| Crystal | Functional | Remark | Vibrational entropy at room temperature [k_B per atom] | Zero-point energy per atom [meV per atom] |
|---|---|---|---|---|
| amorphous Al38Y32Si30 oxynitride with 13% N | r2SCAN+rVV10 | a learned potential made the glass | 1.90 | 86.6 |
| NiAlP metallic glass (atomic ratio Ni:Al:P = 80:14:6) | DFT (r2SCAN) | a learned potential made the glass; some cells are partly ordered | 3.46 | 39.6 |
| a-Ti–Al–O (20.1 at.% Ti, 15.8 at.% Al and 64 at.% O) | r2SCAN+rVV10 | a learned potential made the glass | 1.82 | 81.9 |
| a-Ta–Ti–Ge–Hf–O (16 at.% Ta, 6.4 at.% Ti, 6.1 at.% Ge, 2.1 at.% Hf and 69.3 at.% O) | r2SCAN+rVV10 | a learned potential made the glass | 2.33 | 73.9 |
| a-In–W–O (34 at.% In, 3.8 at.% W and 62.3 at.% O) | r2SCAN+rVV10 | a learned potential made the glass | 2.68 | 62.0 |
| a-SbS (atomic ratio Sb:S = 22:78) | r2SCAN+rVV10 | a learned potential made the glass | 4.20 | 37.2 |
| a-Si–P–Ge–O (23 at.% Si, 5.8 at.% P, 3.6 at.% Ge and 67.6 at.% O) | r2SCAN+rVV10 | a learned potential made the glass | 1.78 | 103 |
| a-GaSe (atomic ratio Ga:Se = 21:79) | r2SCAN+rVV10 | a learned potential made the glass | 4.97 | 26.3 |
| a-Hf–Lu–O (22.7 at.% Hf, 12.8 at.% Lu and 64.5 at.% O) | r2SCAN+rVV10 | a learned potential made the glass | 2.60 | 64.1 |
| a-Si–Mg–O (22.2 at.% Si, 16.7 at.% Mg and 61.1 at.% O) | r2SCAN+rVV10 | a learned potential made the glass | 1.78 | 93.4 |
| a-GeSbTe (atomic ratio Ge:Sb:Te = 20:13:67) | r2SCAN+rVV10 | a learned potential made the glass | 5.88 | 18.3 |
| a-Si–Zr–B–O (24 at.% Si, 6.8 at.% Zr, 3 at.% B and 66.2 at.% O) | r2SCAN+rVV10 | a learned potential made the glass | 1.84 | 99.1 |
| amorphous Zn78Ga12Al10 oxide | r2SCAN+rVV10 | a learned potential made the glass | 2.67 | 62.9 |
| a-AsSe (atomic ratio As:Se = 24:76) | r2SCAN+rVV10 | a learned potential made the glass | 5.20 | 25.3 |
| a-La–Hf–Zr–Sc–O (18.2 at.% La, 8.5 at.% Hf, 5.9 at.% Zr, 4.5 at.% Sc and 62.9 at.% O) | r2SCAN+rVV10 | a learned potential made the glass | 2.74 | 58.5 |
| a-AgTe (atomic ratio Ag:Te = 11:89) | r2SCAN+rVV10 | a learned potential made the glass | 6.25 | 15.6 |
| a-Al–K–Si–Sr–O (20.3 at.% Al, 11 at.% K, 7.1 at.% Si, 5.7 at.% Sr and 55.8 at.% O) | r2SCAN+rVV10 | a learned potential made the glass | 2.31 | 79.6 |
| a-GeSbTeSe (atomic ratio Ge:Sb:Te:Se = 30:16:48:6) | r2SCAN+rVV10 | a learned potential made the glass | 5.64 | 19.9 |
| amorphous Si42Al23Zr23B12 oxide | r2SCAN+rVV10 | a learned potential made the glass | 1.84 | 95.1 |
| a-TiN (atomic ratio Ti:N = 69:31) | DFT (r2SCAN) | a learned potential made the glass; some cells are partly ordered | 2.48 | 59.5 |
| FeB metallic glass (atomic ratio Fe:B = 73:27) | DFT (r2SCAN) | a learned potential made the glass | 2.78 | 53.6 |
| amorphous Hf69Sc16Ti15 oxide | r2SCAN+rVV10 | a learned potential made the glass | 2.35 | 69.1 |
| a-Si–O–Ca–Na–Mg (24.9 at.% Si, 60.1 at.% O, 3.7 at.% Ca, 9.3 at.% Na and 2.1 at.% Mg) | r2SCAN+rVV10 | a learned potential made the glass | 2.03 | 90.8 |
| amorphous Hf75Sr19Al6 oxynitride with 28% N | r2SCAN+rVV10 | a learned potential made the glass | 2.60 | 65.4 |